Simulation summary

crystal; symmetry; case; method; remark; result
ScO; P63/mmc; -; DFT (r2SCAN); -; cell volume per atom 11.1 Å3/atom
WCrB2; I41md; -; DFT (r2SCAN); -; "density of states at the Fermi energy including spin-orbit interaction 0.44 per eV per atom; cohesive energy with SOC 6.26 eV/atom"
VNiPt; Pmmm; -; DFT (r2SCAN); -; "400–700 nm absorption cross section per volume of a sphere in water in the small-particle limit 7.4 μm²/μm³; 700–1350 nm absorption cross section per volume of a sphere in water in the small-particle limit 3.1 μm²/μm³"
La3SbTe2; Immm; -; HISS+SOC; -; cell volume per atom 34.2 Å3/atom
YCoS3; Pnma; -; DFT (r2SCAN); -; "energy above the hull (EAH) 69 meV atom⁻¹; cohesive energy of the solid 4.94 eV/atom; calculated density 4.77 g/cc"
V5Cr4Au; P4/mmm; -; DFT (r2SCAN); -; total magnetic moment per atom 0.02 μB/atom
Mg4Ni2PdCu; C2/m; -; hybrid DFT (HSE06); -; theoretical band-gap energy 0.00 eV
MnPtNi2; I-4m2; -; TASK; -; total magnetic moment per atom 1.46 μB/atom
CdGa4ON4; P3m1; -; DFT (r2SCAN); -; cell volume per atom 12.1 Å3/atom
PdFe2Cu2Ni2; P-1; -; BEEF-vdW; doubtful: it includes the strain energy of another functional's geometry; mixing energy relative to PdCu4Ni2 and PdFe4Ni2 in the P-1 structure 16.50 meV atom⁻¹
La2Rh5Cu2Sb; P4/mbm; -; DFT (r2SCAN); -; "CIELAB lightness 77; CIE a* -2; CIELAB b* 3; colour coordinate C* (CIELAB) 4"
HgC3NH4Cl2; P-1; -; r²SCAN+rVV10; -; "stiffness coefficient c24 -5.5 GPa; stiffness coefficient c25 -0.7 GPa; stiffness coefficient c26 0.8 GPa; stiffness coefficient c34 -1.8 GPa; stiffness coefficient c35 2.1 GPa; stiffness coefficient c36 -0.6 GPa"
Co2RhAl3; P4/mmm; -; DFT (r2SCAN); -; "CIELAB lightness 74; CIE a* -1; CIELAB b* 6; colour coordinate C* (CIELAB) 6"
Hg4MgSe4Te; Imm2; -; DFT (r2SCAN); -; ΔH_f -0.44 eV/atom
MgPd3Ga; Cmcm; -; DFT (r2SCAN); -; "interband contribution to ε_2 at 3 eV 7.7; interband contribution to ε_2 at 5 eV 6.0"
RuO2F; Pnna; absolute temperature 600 K; DFT (r2SCAN); -; "median phonon MFP for thermal transport 20 nm; median group speed of heat-conducting phonon modes 2.4 km/s; median relaxation time of heat-carrying phonons 7.2 ps"